Calculated properties

Ti4CoSn in #124; r2SCAN+rVV10; volume of the unit cell 203.0 Å³; number of atoms in the cell 12; volume per atom 16.92 Å³
MoSi in #129; r²SCAN; unit cell volume (Z = 2) 55.68 Å³